Simulation summary

compound	symmetry	system	theory	remark	result
ZrCuSi	I4/mmm	-	DFT-r2SCAN	-	states at the Fermi level 0.31 per eV per atom
BaSrCdMoO6	F-43m	-	DFT-r2SCAN	-	lowest optical phonon at the zone centre (negative if imaginary) -154.7 cm⁻¹; mean electronic relative permittivity 4.665; long-wavelength refractive index (mean over directions) 2.160; birefringence (extraordinary less ordinary index) 0.000
potassium aurate (KAuO2)	Cmcm	-	DFT-r2SCAN	-	field gradient Vzz (K) 0.55 ×10²¹ V/m²; field gradient's asymmetry (K) 0.57; quadrupole coupling size (K) 0.809 MHz; highest NQR line (K) 0.425 MHz; field gradient Vzz (O) -14.4 ×10²¹ V/m²; field gradient's asymmetry (O) 0.34
Al2CS	I-42d	-	DFT-r2SCAN	-	formation energy -0.8 eV/atom
Sr4SbAsO	I4mm	Se_As, at the allowed chemical potentials that minimize its formation energy	r2SCAN+rVV10 with HSE06 band edges	further charges may be stable	formation energy with Fermi level at valence band top (charge +1) -1.03 eV; formation energy with Fermi level at valence band top (charge 0) 0.69 eV
CuAl4Si	R-3m	-	PET-OMAD-S (machine-learned potential)	-	formation energy 0.0 eV/atom
Ti8MnGe2	Immm	-	DFT-r2SCAN	-	mean Bader charge (Ti) 0.77 e; mean Bader charge (Mn) -2.18 e; mean Bader charge (Ge) -2.00 e
LiSr2(CN2)Br3	Fd-3m	Na on Sr's site	r2SCAN with HSE06 band edges	further charges may be stable	transition level above valence band (0/-1) 1.28 eV; transition level below conduction band (0/-1) 3.94 eV